cubic HfOs (space group Pm3̄m) | GGA-PBE | density of states within about 0.2 eV of the Fermi level 0.139 states/eV per atom
WC-type MoP, at 16 GPa | GGA-PBE | density of states within about 0.2 eV of the Fermi level 0.353 states/eV per atom | mean Fermi velocity 6.720 10⁵ m/s | Drude plasma energy (mean over directions) 5.764 eV | Drude plasma energy (in the basal plane) 5.437 eV | Drude plasma energy (along c) 6.367 eV | resistivity times mean free path, ρλ (mean over directions) 10.79 10⁻¹⁶ Ω m²
nickeline (NiAs) (space group P63/mmc), +2% biaxial strain in the (0001) plane, other dimensions held | revPBE | density of states within about 0.2 eV of the Fermi level 0.702 states/eV per atom | energy relative to the unstrained cell 9.561 meV/atom | mean in-plane stress, positive in tension 4.771 GPa
β-CoAl, at 6 GPa | AM05 | density of states within about 0.2 eV of the Fermi level 0.380 states/eV per atom | mean Fermi velocity 3.069 10⁵ m/s